Computed values

compound  space group  system  functional  remark  top zone-centre optical mode [1/cm]
cubic Cu$_2$RuTi  F$\bar{4}$3m  -  DFT-r2SCAN  without LO-TO splitting  236
tetragonal Ge$_2$OSc$_4$  I4/mmm  -  DFT-r2SCAN  without LO-TO splitting  580
monoclinic AsAuKRb  P2$_1$/m  with the lattice vectors of RbKAgAs  DFT-PBEsol  without LO-TO splitting  208
tetragonal AsBi$_2$Cs$_4$PSr$_4$  I4mm  -  DFT-r2SCAN  without LO-TO splitting  186